Computed values

Q: What does a learned potential, quasi-harmonic to first order, at constant pressure, on a structure that the potential relaxed and DFT didn't give for Pt2AlSbO8 (Imm2)?
A: The Cp at 300 K (MLIP) is 204 J/(mol K).